First-principles data

crystal; space group; theory; calculated minimum vertical band gap in the presence of SOC [eV]
BaSnSi2O6; Cmcm; r2SCAN meta-GGA; 4.36
Au4 Hf2 Sn4 Zr1; I-42m, tetragonal; r2SCAN meta-GGA; 0.89
Ba1 Br6 Pb1 Sn1; P42nm, tetragonal; r2SCAN+rVV10; 2.48